Compound & Space group & Case & Functional & Remark & Total magnetic moment per atom [μB per atom] \\
\hline
ordered CoNiGe$_{0.5}$Si$_{0.5}$ & No. 99 & - & GGA-PBEsol & - & 0.11 \\
LiMnVF$_6$ & No. 102 & - & r²SCAN+U & - & 0.00 \\
MnSnOCl$_2$ & No. 63 & - & r²SCAN+U+rVV10 & - & 0.00 \\
HfFeIrZn & No. 216 & - & r²SCAN+rVV10 & doubtful: the run may have ended in a false, metastable or unconverged electronic or spin state & 0.47 \\
K$_3$MnBr$_5$ & No. 140 & - & r²SCAN+U+rVV10 & - & 0.00 \\
CeZn2 & Imma & - & r²SCAN & - & 0.00 \\
Pd$_3$FeZn$_2$ & No. 123 & - & r²SCAN+SOC & - & 0.60 \\
TiNiCo$_2$ & No. 123 & at 5 GPa & rMS-RPBEl & - & 0.45 \\
Y$_2$Te$_3$ & No. 166 & - & r²SCAN+D4 & - & 0.00 \\
CoAgSnGe$_2$ & No. 1 & - & r²SCAN & - & 0.00 \\
NbMoIr$_2$Co$_4$ & No. 65 & - & r²SCAN & - & 0.29 \\
WP2Se7 & R-3m & - & r²SCAN+rVV10 & - & 0.00 \\
MoAs$_2$Se & No. 2 & - & r²SCAN & - & 0.00 \\
LiMnCl$_3$ & No. 148 & - & r²SCAN+U+rVV10 & - & 0.00 \\
HfZr2Se6 & P-3m1 & - & HSE06+D3 & - & 0.00 \\
Tl$_3$NpF$_7$ & No. 8 & - & r²SCAN+U & - & 0.27 \\
GaS$_2$ & No. 115 & - & r²SCAN+rVV10 & - & 0.00 \\
PdPt$_4$Ni$_3$ & No. 139 & +1.5% biaxial strain in the (110) plane, other dimensions held & HSE & - & 0.62 \\
K$_2$PaF$_6$ & No. 189 & - & r²SCAN & - & 0.00 \\
HfVAu$_4$ (101) & No. 123 & 6.4 Å film & GGA-PBEsol & - & 0.00 \\
Co2IrCu2Al3 & Pmm2 & - & r²SCAN & - & 0.22 \\
CoAu$_7$Si$_2$ & No. 139 & on the lattice of CoPt7Si2 & MS0 & - & 0.23 \\
Na$_3$FeO$_4$ & No. 13 & - & r²SCAN+U & - & 0.00 \\
La$_4$Fe$_2$Sn$_5$ & No. 2 & - & r²SCAN & - & 0.00 \\